HSE06, without spin-orbit coupling run on zinc dichloride (space group I-42d) finished: theoretical band gap energy E_g of the photodiode material = 5.66 eV